DFT results

Compound	Space group	System	Functional	Remark	Highest optical phonon frequency at Γ [1/cm]
CoPd3	P4/mmm	-	DFT-PBEsol	without LO-TO splitting	253
TaPt2 intermetallic	No. 63	+1.5% [100] uniaxial strain	DFT-PBEsol	without LO-TO splitting	172
BeMg3S3Se	R3m	-	DFT (r2SCAN)	without LO-TO splitting	603
O9Si4Sr	No. 5	-	HISS	without LO-TO splitting	1075
CaLaAuCu intermetallic	No. 38	keeping the CaLaPdCu lattice	SevenNet-0 (machine-learned potential)	without LO-TO splitting	149
Sn3S2SeTe3	R3	-	r2SCAN+rVV10	without LO-TO splitting	273
CsHO	No. 36	(001) plane strained biaxially by +1.5%	DFT-PBEsol	without LO-TO splitting	3331
Ba2GaBiO (barium gallium bismuth oxide)	No. 11	-	r2SCAN+rVV10	without LO-TO splitting	475